1. As$_2$Se$_5$ [Fdd2, orthorhombic], (100) face: DFT (r2SCAN) valence band maximum below the vacuum level 5.64 eV
2. CdS [R3m, rhombohedral], (11$\bar{2}$0) face, 4.1-Å-thick slab: N12-SX valence band maximum below the vacuum level 6.58 eV; vs observed: CdS (phase not stated): surface ionisation energy 7.26 eV (photothreshold)
3. Cu$_2$CdGeSe$_3$S [Cm, monoclinic], (110) face, half a layer of Cd termination above Se, from the bulk band edges: DFT (r2SCAN) valence band maximum below the vacuum level 4.82 eV
4. BaCaSn [Pnma], (101) surface: DFT (r2SCAN) valence band maximum below the vacuum level 2.56 eV